First-principles data

According to DFT-r2SCAN, Pt4TiZr2Hf (space group Pm) has a magnetic moment per formula unit of 0.00 μB.
According to DFT-r2SCAN, PtTiSi (space group Pnma) has a magnetic moment per formula unit of 0.00 μB.
According to DFT-r2SCAN, Pb2Rh3Sb (space group P6/mmm) has a magnetic moment per formula unit of 0.00 μB.
At the DFT-r2SCAN level, AgRbFr2F6 (space group Fm-3m) shows a magnetic moment per formula unit of 0.00 μB.
At the r2SCAN+U level, CuFe2P3O12 (space group R-3c) shows a magnetic moment per formula unit of 0.00 μB.
At the DFT-r2SCAN level, AgRbF2 (space group Cmcm) shows a magnetic moment per formula unit of 0.00 μB.
At the DFT-r2SCAN level, VO(AsO4) (space group Pnma) shows a magnetic moment per formula unit of 0.00 μB.
According to r2SCAN+rVV10, Ag3PSe4 (space group Pmn21) has a magnetic moment per formula unit of 0.00 μB.
According to DFT-r2SCAN, Na3Y4AgSe6S2 (space group P2/m) has a magnetic moment per formula unit of 0.00 μB.
According to r2SCAN+U, Fe3Li5O8 (space group F222) (remark: the magnetic order is undecided) has a magnetic moment per formula unit of 5.00 μB.
At the DFT-PBEsol level, Be2Ni (space group P-3m1) shows a magnetic moment per formula unit of 0.00 μB.
At the DFT-r2SCAN level, Mn3Ta2Si (space group P63/mmc) shows a magnetic moment per formula unit of 0.00 μB.
At the DFT-r2SCAN level, BeTaZr2B5 (space group P3m1) shows a magnetic moment per formula unit of 0.00 μB.
At the PBEsol+SOC level, TaCo3 (space group Pmmn) (remark: another spin order may be lower) shows a magnetic moment per formula unit of 2.37 μB.
According to DFT-r2SCAN, Al3Hg2Pd3Ni (space group Amm2) has a magnetic moment per formula unit of 0.00 μB.
According to DFT-r2SCAN, stannite-type CCoTS (remark: not the ground state) has a magnetic moment per formula unit of 3.00 μB.
According to DFT (LDA), SrGaSn (space group P-6m2) has a magnetic moment per formula unit of 0.00 μB.
According to PBE+U, Fe3Ag2Na4O6 (space group C2/c) has a magnetic moment per formula unit of 0.00 μB.
According to BEEF-vdW, Pd4RuCo3Si4 (space group I-42m) (remark: another spin order may be lower) has a magnetic moment per formula unit of 2.41 μB.
At the DFT (LDA) level, VTiO4 (space group Cmmm) shows a magnetic moment per formula unit of 1.00 μB.
At the r2SCAN+rVV10 level, Sc3RhO6 (space group R-3) shows a magnetic moment per formula unit of 0.00 μB.
At the DFT-HSE06 level, Co2Sr2O5 (space group Cmmm) shows a magnetic moment per formula unit of 0.00 μB.
According to HSEsol, Ir6WMn (space group P-6m2) (remark: not the ground state) has a magnetic moment per formula unit of 3.17 μB.
At the r2SCAN+U level, CoCrO(PO4) (space group C2/m) shows a magnetic moment per formula unit of 0.00 μB.